First-principles data

With HSE06 hybrid DFT, we obtain for the N<sub>C</sub>-B<sub>C</sub> associate in 3C-carborundum a binding energy (positive if they attract) (Fermi level at the valence band's top) of -0.05 eV, a binding energy (positive if they attract) (Fermi level at mid-gap) of 0.50 eV, a binding energy (positive if they attract) (Fermi level at the conduction band's bottom) of 0.50 eV and a binding energy (positive if they attract) (between neutral defects) of 2.06 eV.

Calculations on C on S's site next to a vacancy of S in 2H-WS2 (P63/mmc) with r2SCAN meta-GGA yield a binding energy (positive if they attract) (C_S(0) + v_S(0) → C_S–v_S(0)) of 1.12 eV and a binding energy (positive if they attract) (C_S(-1) + v_S(0) → C_S–v_S(-1)) of 0.63 eV.

Calculations on a vacancy of Se next to interstitial H in 2H-WSe2 (P63/mmc) with HSE06 hybrid DFT yield a binding energy (positive if they attract) (v_Se(0) + H_i(+1) → v_Se–H_i(+1)) of 1.02 eV, a binding energy (positive if they attract) (v_Se(-1) + H_i(+1) → v_Se–H_i(0)) of 1.77 eV and a binding energy (positive if they attract) (v_Se(-1) + H_i(0) → v_Se–H_i(-1)) of 1.91 eV.

Calculations on the H<sub>i</sub>-N<sub>Se</sub> associate in zinc-blende ZnSe (F-43m, #216) with HSE06 hybrid DFT yield a binding energy (positive if they attract) (N_Se(-1) + H_i(+1) → N_Se–H_i(0)) of 2.19 eV.

Calculations on the Zr<sub>Al</sub>-Ge<sub>Al</sub> associate in w-aluminium nitride with HSE06 hybrid DFT yield a binding energy (positive if they attract) (Ge_Al(+1) + Zr_Al(+1) → Ge_Al–Zr_Al(+2)) of -0.55 eV, a binding energy (positive if they attract) (Ge_Al(-1) + Zr_Al(+1) → Ge_Al–Zr_Al(0)) of 1.20 eV and a binding energy (positive if they attract) (Ge_Al(-1) + Zr_Al(0) → Ge_Al–Zr_Al(-1)) of 1.30 eV.

Calculations on the Sn<sub>Ge</sub>-As<sub>Si</sub> associate in zinc-blende Si<sub>0.5</sub>Ge<sub>0.5</sub> (F-43m, #216) (ordered alloy phase) with r2SCAN meta-GGA (remark: As_Si–Sn_Ge(+1) can rearrange into a lower defect; Sn_Ge(0) can rearrange into a lower defect) yield a binding energy (positive if they attract) (As_Si(+1) + Sn_Ge(0) → As_Si–Sn_Ge(+1)) of 0.14 eV.

Calculations on the F<sub>i</sub>-B<sub>Ge</sub> associate in diamond-cubic germanium (Fd-3m, #227) with HSE06 hybrid DFT yield a binding energy (positive if they attract) (B_Ge(-1) + F_i(+1) → B_Ge–F_i(0)) of 0.79 eV and a binding energy (positive if they attract) (B_Ge(-1) + F_i(-1) → B_Ge–F_i(-2)) of -0.27 eV.

With HSE06 hybrid DFT, we obtain for C on O's site next to N on O's site in alpha-quartz SiO2 (P3221) (remark: C_O–N_O(+3) may not be converged; the host may rearrange around C_O–N_O(+3)) a binding energy (positive if they attract) (C_O(+2) + N_O(+1) → C_O–N_O(+3)) of 3.10 eV.

With HSE06 hybrid DFT, we obtain for the N<sub>O</sub>-Al<sub>Y</sub> associate in cubic yttrium sesquioxide (Ia-3, #206) a binding energy (positive if they attract) (Al_Y(0) + N_O(+4) → Al_Y–N_O(+4)) of 2.18 eV, a binding energy (positive if they attract) (Al_Y(0) + N_O(+3) → Al_Y–N_O(+3)) of 2.33 eV, a binding energy (positive if they attract) (Al_Y(0) + N_O(+2) → Al_Y–N_O(+2)) of 1.67 eV, a binding energy (positive if they attract) (Al_Y(0) + N_O(0) → Al_Y–N_O(0)) of 0.63 eV and a binding energy (positive if they attract) (Al_Y(0) + N_O(-1) → Al_Y–N_O(-1)) of 0.28 eV.

Calculations on Li on Zn's site next to N on O's site in InGaZnO4 (P2/m) (an ordered alloy) with r2SCAN meta-GGA (remark: Li_Zn–N_O(+4) has rearranged away from the named sites; Li_Zn–N_O(+4) may not be converged; N_O(+4) may not be converged) yield a binding energy (positive if they attract) (Li_Zn(0) + N_O(+4) → Li_Zn–N_O(+4)) of 0.66 eV.

Calculations on the H<sub>i</sub>-V<sub>O</sub> associate in α-tin(II) oxide (P4/nmm, #129) with HSE06 hybrid DFT (remark: the atom fills the vacancy) yield a binding energy (positive if they attract) (v_O(0) + H_i(+1) → v_O–H_i(+1)) of 1.28 eV.

With HSE06 hybrid DFT, we obtain for the La<sub>Al</sub>-C<sub>Al</sub> associate in alpha-aluminum(III) oxide (R-3c, #167) (remark: the host may rearrange around C_Al(-2)) a binding energy (positive if they attract) (C_Al(-2) + La_Al(0) → C_Al–La_Al(-2)) of 1.29 eV.

With PBE0, we obtain for the Mg<sub>Sc</sub>-Al<sub>Sc</sub> associate in C-type scandium sesquioxide (remark: the host may rearrange around Al_Sc–Mg_Sc(+1); the host may rearrange around Mg_Sc(+1)) a binding energy (positive if they attract) (Al_Sc(0) + Mg_Sc(+1) → Al_Sc–Mg_Sc(+1)) of 0.27 eV.

Calculations on the Cu<sub>i</sub>-Al<sub>Si</sub> associate in diamond cubic elemental silicon (Fd-3m, #227) with r2SCAN meta-GGA yield a binding energy (positive if they attract) (Al_Si(-1) + Cu_i(+1) → Al_Si–Cu_i(0)) of 0.59 eV.

Calculations on the N<sub>i</sub>-N<sub>i</sub> associate in m-hafnium(IV) oxide with HSE06 hybrid DFT (remark: N_i can rearrange into a lower defect) yield a binding energy (positive if they attract) (N_i(+2) + N_i(+2) → N_i–N_i(+4)) of 0.01 eV, a binding energy (positive if they attract) (N_i(+1) + N_i(+1) → N_i–N_i(+2)) of 1.96 eV, a binding energy (positive if they attract) (N_i(0) + N_i(0) → N_i–N_i(0)) of 3.18 eV, a binding energy (positive if they attract) (N_i(-1) + N_i(0) → N_i–N_i(-1)) of 2.42 eV and a binding energy (positive if they attract) (N_i(-1) + N_i(-1) → N_i–N_i(-2)) of 1.59 eV.

With HSE06 hybrid DFT, we obtain for the P<sub>Te</sub>-N<sub>Te</sub> associate in zinc-blende ZnTe a binding energy (positive if they attract) (N_Te(-1) + P_Te(-1) → N_Te–P_Te(-2)) of -0.42 eV.

With HSE06 hybrid DFT, we obtain for Al on Hf's site next to W on Hf's site in HfZrO4 (Pc) (an ordered alloy) (remark: some electrons of Al_Hf–W_Hf(-5) may be the host's own; Al_Hf–W_Hf(-5) may not be converged; some electrons of W_Hf(-6) may be the host's own; W_Hf(-6) may not be converged; the host may rearrange around W_Hf(-6)) a binding energy (positive if they attract) (Fermi level at the conduction band's bottom) of -0.14 eV.

With HSE06 hybrid DFT, we obtain for the Si<sub>Zr</sub>-N<sub>O</sub> associate in m-zirconium(IV) oxide (remark: N_O–Si_Zr(+4) has rearranged away from the named sites) a binding energy (positive if they attract) (N_O(+4) + Si_Zr(0) → N_O–Si_Zr(+4)) of 2.22 eV.

With HSE06 hybrid DFT, we obtain for the Y<sub>La</sub>-Sr<sub>La</sub> associate in A-lanthanum sesquioxide a binding energy (positive if they attract) (Fermi level at mid-gap) of 0.01 eV and a binding energy (positive if they attract) (between neutral defects) of 0.17 eV.

With PBE0, we obtain for the N<sub>B</sub>-C<sub>B</sub> associate in h-boron nitride (remark: the host may rearrange around N_B(-1)) a binding energy (positive if they attract) (C_B(0) + N_B(-1) → C_B–N_B(-1)) of 1.32 eV.

Calculations on the Ga<sub>i</sub>-Mn<sub>Ga</sub> associate in α-gallium mononitride with r2SCAN meta-GGA (remark: Mn_Ga–Ga_i(+1) has rearranged away from the named sites) yield a binding energy (positive if they attract) (Mn_Ga(-1) + Ga_i(+2) → Mn_Ga–Ga_i(+1)) of 3.25 eV.

Calculations on the N<sub>O</sub>-Li<sub>Zn</sub> associate in wurtzite zinc monoxide (P6<sub>3</sub>mc, #186) with HSE06 hybrid DFT (remark: the host may rearrange around Li_Zn–N_O(+4); a level of Li_Zn(0) may be missing; Li_Zn probably holds its hole too weakly here; the host may rearrange around N_O(+3)) yield a binding energy (positive if they attract) (Fermi level at the valence band's top) of 2.95 eV.

With HSE06 hybrid DFT, we obtain for Sn on In's site next to interstitial O in bixbyite In2O3 (Ia-3) a binding energy (positive if they attract) (Sn_In(+1) + O_i(0) → Sn_In–O_i(+1)) of 0.07 eV and a binding energy (positive if they attract) (Sn_In(+1) + O_i(-2) → Sn_In–O_i(-1)) of 0.88 eV.

Calculations on the Na<sub>Mg</sub>-N<sub>O</sub> associate in rock-salt magnesium monoxide with HSE06 hybrid DFT (remark: N_O–Na_Mg(+4) may not be converged; N_O(+4) may not be converged) yield a binding energy (positive if they attract) (N_O(+4) + Na_Mg(0) → N_O–Na_Mg(+4)) of 2.25 eV.

Calculations on Be on Ga's site next to Si on Ga's site in CuAu-I ordered InGaAs2 (P-4m2) (an ordered alloy) with HSE06 hybrid DFT (remark: Be_Ga–Si_Ga(0) can rearrange into a lower defect) yield a binding energy (positive if they attract) (Be_Ga(-1) + Si_Ga(+1) → Be_Ga–Si_Ga(0)) of 0.25 eV.

Calculations on the In<sub>Ga</sub>-Ge<sub>Ga</sub> associate in beta-gallium sesquioxide with r2SCAN meta-GGA yield a binding energy (positive if they attract) (Ge_Ga(+1) + In_Ga(0) → Ge_Ga–In_Ga(+1)) of 0.03 eV.

Calculations on the Si<sub>Hf</sub>-La<sub>Hf</sub> associate in zircon-type hafnium(IV) silicate with PBE0 (remark: the host may rearrange around Si_Hf(+2)) yield a binding energy (positive if they attract) (La_Hf(0) + Si_Hf(+2) → La_Hf–Si_Hf(+2)) of 0.79 eV.

With HSE06 hybrid DFT, we obtain for the H<sub>i</sub>-V<sub>C</sub> associate in diamond (carbon) (remark: v_C–H_i(-3) may not be converged) a binding energy (positive if they attract) (Fermi level at the conduction band's bottom) of 5.03 eV.